First-principles data

* CaCu6As2 in P4/mmm: r2SCAN density of states at the Fermi level 0.28 per eV per atom
* lanthanum rhodium germanide (La4RhGe3) in No. 25: r2SCAN density of states at the Fermi level 0.68 per eV per atom
* Zr2PdIn in P4/mmm: r2SCAN density of states at the Fermi level 0.70 per eV per atom
* Pd6AuIn in C2/m: r2SCAN density of states at the Fermi level 0.63 per eV per atom
* LuNiGa in Pnma: r2SCAN density of states at the Fermi level 0.55 per eV per atom
* Fe2Pd9Ag intermetallic in No. 123: r2SCAN density of states at the Fermi level 0.72 per eV per atom
* vanadium chromium silicide (V6CrSi) in No. 200: r2SCAN density of states at the Fermi level 0.53 per eV per atom